First-principles data

Calculations on tetragonal SnMgHo in I4/mmm with r²SCAN (remark: 4f levels left out) yield an E above hull of 0.0 meV per atom, a density of states at the Fermi level of 0.32 per eV per atom, a Sommerfeld parameter γ from the bare DOS at EF of 2.25 mJ/(mol K²), a theoretical density of 6.79 g/cm^3 and a formation energy per atom including spin-orbit coupling of -0.654 eV per atom. Calculations on tetragonal InPdCoHf in P42/mmc with PBEsol+DMFT yield an electronic specific heat coefficient of 15.592 mJ/(mol K²). Calculations on rhombohedral Ni3Al2As in R-3m (on the lattice of Mg2Ni3As) with PBEsol+DMFT yield an electronic specific heat coefficient of 7.266 mJ/(mol K²). Calculations on tetragonal SnNi2Zr2 in P42/mnm with r²SCAN yield a vibrational contribution to the entropy at 50 K of 14.0 J/(mol K), a vibrational contribution to the entropy at 100 K of 55.5 J/(mol K), a vibrational contribution to the entropy at 200 K of 124.5 J/(mol K), a vibrational contribution to the entropy at 298 K of 171.0 J/(mol K), a vibrational contribution to the entropy at 600 K of 256.0 J/(mol K) and a vibrational contribution to the entropy at 1000 K of 319.0 J/(mol K). Calculations on hexagonal GaFeDy3S7 in P63 with r²SCAN yield a vibrational contribution to the entropy at 50 K of 42 J/(mol K), a vibrational contribution to the entropy at 100 K of 126 J/(mol K), a vibrational contribution to the entropy at 200 K of 272 J/(mol K), a vibrational contribution to the entropy at 298 K of 378 J/(mol K), a vibrational contribution to the entropy at 600 K of 577 J/(mol K) and a vibrational contribution to the entropy at 1000 K of 728 J/(mol K). Calculations on amorphous Ge9Ag5Te66S20 with r2SCAN+rVV10 (remark: a learned potential made the glass) yield a vibrational entropy at 300 K of 5.52 k_B per atom and a zero-point vibrational energy (ZPVE) of 22.7 meV per atom. Calculations on orthorhombic IrPTe in Pbca with r²SCAN yield a Cv(50 K) of 14.7 J/(mol K), a Cv(100 K) of 38.1 J/(mol K), a Cv(200 K) of 59.7 J/(mol K), a Cv(298 K) of 67.2 J/(mol K), a Cv(600 K) of 72.6 J/(mol K) and a Cv(1000 K) of 74.1 J/(mol K). Calculations on CuHg2AlTe4 in Pmn21 with r2SCAN+rVV10 yield a vibrational contribution to the entropy at 50 K of 82.4 J/(mol K), a vibrational contribution to the entropy at 100 K of 170.4 J/(mol K), a vibrational contribution to the entropy at 200 K of 288.8 J/(mol K), a vibrational contribution to the entropy at 298 K of 363.2 J/(mol K), a vibrational contribution to the entropy at 600 K of 500.0 J/(mol K) and a vibrational contribution to the entropy at 1000 K of 601.6 J/(mol K). With PBEsol+DMFT, we obtain for CoMo3 in Immm (+1% uniaxial strain along [001]) an electronic specific heat coefficient of 26.324 mJ/(mol K²). With r²SCAN, we obtain for tetragonal ordered BaMg0.25Zn0.75 in P4/mmm an E above hull of 52 meV per atom, an E_coh of 1.90 eV per atom, a density of states at the Fermi level of 0.71 per eV per atom, a Sommerfeld parameter γ from the bare DOS at EF of 3.36 mJ/(mol K²) and a theoretical density of 4.46 g/cm^3. With r²SCAN, we obtain for tetragonal AgPt2Mg in P4/mmm an E above hull of 54 meV per atom, an E_coh of 4.47 eV per atom, a density of states at the Fermi level of 0.38 per eV per atom, a Sommerfeld parameter γ from the bare DOS at EF of 3.60 mJ/(mol K²), a theoretical density of 13.75 g/cm^3 and a formation energy per atom including spin-orbit coupling of -0.456 eV per atom. Calculations on tetragonal ZnScYLa in P4mm with r²SCAN yield an E above hull of 53 meV per atom, an E_coh of 3.55 eV per atom, a density of states at the Fermi level of 0.68 per eV per atom, a Sommerfeld parameter γ from the bare DOS at EF of 6.44 mJ/(mol K²) and a theoretical density of 5.27 g/cm^3. With r²SCAN, we obtain for orthorhombic Ga4NiBa in Pmma an E above hull of 71 meV per atom, an E_coh of 3.44 eV per atom, a density of states at the Fermi level of 0.32 per eV per atom, a Sommerfeld parameter γ from the bare DOS at EF of 4.56 mJ/(mol K²) and a theoretical density of 6.45 g/cm^3. With r²SCAN, we obtain for orthorhombic Mo10U5B24 in Pmmn an E above hull of 0.0 meV per atom, an E_coh of 6.54 eV per atom, a density of states at the Fermi level of 0.38 per eV per atom, a Sommerfeld parameter γ from the bare DOS at EF of 34.7 mJ/(mol K²), a theoretical density of 9.77 g/cm^3 and a formation energy per atom including spin-orbit coupling of -0.596 eV per atom. With PBEsol+DMFT, we obtain for trigonal HfTiZr2N4 in P3m1 an electronic specific heat coefficient of 6.392 mJ/(mol K²). With PBEsol+DMFT, we obtain for hexagonal Ti2Se in P63/mmc an electronic specific heat coefficient of 5.217 mJ/(mol K²).